Q: What does r2SCAN+rVV10 give for the cubic SrPd2(100)/tetragonal Cu2HgSiTe4(001) interface (remark: this method failed a lab check: work of separation)?
A: The ideal work of separation (W_sep) is 1.67 J/m^2.

Task: estimate the r²SCAN result for V4GeAsN2 [P-6m2].
Answer: calculated band gap 0.00 eV

Q: What does r2SCAN+U give for CoMgBaF6 [C2/c]?
A: The paramagnetic Curie temperature θ_p is -0.21 K.

Q: What does r²SCAN give for zircon-type YAsO4?
A: The root mean square atomic displacement (Y, ∥ c, 298 K) is 0.059 angstrom, the u_rms of Y perpendicular to c at 298 K is 0.069 angstrom, the root mean square atomic displacement (As, ∥ c, 298 K) is 0.053 angstrom, the u_rms of As perpendicular to c at 298 K is 0.067 angstrom, the root mean square atomic displacement (O, ∥ c, 298 K) is 0.077 angstrom and the u_rms of O perpendicular to c at 298 K is 0.097 angstrom.

Task: estimate the HSE result for the simmonsite AlLiNa2F6 (10-1) surface (F termination above F, from the bulk band edges).
Answer: surface ionization potential 10.46 eV

Task: estimate the r²SCAN result for Al5InP6 [R3].
Answer: calculated band gap 2.21 eV

Task: estimate the r2SCAN+rVV10 result for the Sn2AgYSe4 (100) surface [P2/m] (half a layer of AgSn termination above 2 Se).
Answer: surface energy σ 0.38 J/m^2

Task: estimate the r²SCAN result for ScCo2BC [Cmcm].
Answer: principal component of the electric field gradient at the scandium site 2.11 ×10²¹ V/m², Sc-site field-gradient asymmetry parameter 0.20, magnitude of e²qQ/h at the Sc site 11.2 MHz, position of the highest-frequency peak in the scandium NQR spectrum 2.39 MHz, principal component of the electric field gradient at the cobalt site 5.30 ×10²¹ V/m² and Co-site field-gradient asymmetry parameter 0.71

Task: estimate the r2SCAN+rVV10 result for Ga6CoLa [P4/mmm].
Answer: mean density of states in a window of roughly ±0.4 eV centred on E_F 0.390 states/eV per atom

Task: estimate the r2SCAN+rVV10 result for CdCu2SiTe2Se2 [Fmm2] (300 K).
Answer: upper cut-off frequency enclosing 50% of the integrated spectral thermal conductivity κ(ω) for 100 nm grains 37 cm^-1 and upper cut-off frequency enclosing 90% of the integrated spectral thermal conductivity κ(ω) for 100 nm grains 91 cm^-1

Task: estimate the r²SCAN result for Ti3Fe [Immm].
Answer: d(log moment)/d(log volume) 4.49 and bulk modulus 120 GPa

Task: estimate the r2SCAN and HSE06 result for BaLaCuO5B [P4bm].
Answer: highest LO frequency of the IR-active modes 1323 cm^-1

Task: estimate the r2SCAN+rVV10 result for γ-GaSe.
Answer: temperature derivative of thermal pressure in the a direction at 300 K 1.2 MPa/K, temperature derivative of thermal pressure in the b direction at 300 K 1.2 MPa/K and ∂P_c/∂T at constant strain at 300 K 0.56 MPa/K

Q: What does r²SCAN give for the O 1s XPS peak of orthorhombic CuGeO3 (reference: IrO2, in space group 136)?
A: The binding energy E_B (E_VBM = 0) is 529.84 eV, the core-level shift is -0.16 eV, the initial-state core-level shift is -1.86 eV and the screening contribution to the core-level shift is 1.70 eV.

Q: What does Boltzmann equation in r2SCAN give for BeGdCsTe3 [Cmcm] (remark: without scattering by spins)?
A: The ratio of κ_L in the most conductive direction to that in the least conductive at 300 K (Boltzmann transport, r²SCAN) is 3.69, the lattice contribution to the thermal conductivity along the least conducting axis at 300 K, calculated by solving the BTE with the r²SCAN functional is 0.32 W/m-K and the Tr(κ_L)/3 at 300 K from DFT (r2SCAN) and the Boltzmann transport equation is 0.72 W/m-K.

Task: estimate the SevenNet-0 (machine-learned potential) result for Ti3S [R-3c] (remark: doubtful: it relaxed to a cell whose proportions differ from the given one's by over 8%).
Answer: formation enthalpy -0.69 eV atom⁻¹